First-principles data

Formula, Symmetry, Method, ρ [g/cm3], Decomposition energy (negative if stable) [meV atom⁻¹], Cohesive energy [eV per atom], Total DOS at the Fermi energy [per eV per atom]
Pd5HgP, No. 123, r2SCAN meta-GGA, 11.57, -32, 3.89, 0.35